Calculated properties

DFT (r2SCAN) predicts that neodymium(III) perchlorate in #176 has a bulk modulus K of 30 GPa.
DFT (r2SCAN) gives Na4MoO2N2 in P-1 a strongest IR peak position of 809 cm^-1, an intensity of the strongest infrared line of 1329 km/mol, a summed IR intensity ΣI_IR of 4224 km/mol and a highest infrared-active longitudinal optical mode frequency of 935 cm^-1.
hybrid DFT (HSE06) gives a C interstitial (C(i)) in amorphous HfSiO4 (arithmetic mean over sites) (remark: this method failed its lab check; a learned potential made the glass) a charge-state transition level (+2/0) referenced to the VBM of 3.28 eV, a charge-state transition level (+2/0) under the CBM of 2.66 eV, a charge-state transition level (0/−2) referenced to the VBM of 3.93 eV, a charge-state transition level (0/−2) under the CBM of 2.01 eV, a charge-state transition level (−1/−3) referenced to the VBM of 4.48 eV and a charge-state transition level (−1/−3) under the CBM of 1.46 eV.
hybrid DFT (HSE06) gives Ac2Mn2S5 in #12 a calculated E_gap of 2.0 eV.
DFT (r2SCAN) predicts that Fe12P7Yb2 in #174 has a 5d-projected electron count per Yb site in the occupied bands of 2.5, a 4f-projected electron count per Yb site in the occupied bands of 13.6, an occupied Yb 4f band center relative to the Fermi level of -0.51 eV, a 3d-projected electron count per Fe site in the occupied bands of 6.8, an occupied Fe 3d band center relative to the Fermi level of -2.99 eV and a 3p-projected electron count per P site in the occupied bands of 3.9.
DFT (r2SCAN) predicts that Si (110) covered by Ni2Si, with interfacial Ba has an interface energy of 0.97 J m-2.
rSCAN gives In2Se in Fmm2 (on the lattice of In2Te) a D(E) averaged from about 0.2 eV below to about 0.2 eV above E_F of 0.135 states/eV per atom.
DFT (PBEsol) predicts that LiAgAl2Te4 in I-4 has a wavenumber of the lowest-lying optical phonon at the Brillouin zone centre (negative if imaginary) of 37.48 cm^-1, an ε_∞ (isotropic average) of 7.566 and a long-wavelength index of refraction (isotropic average) of 2.751.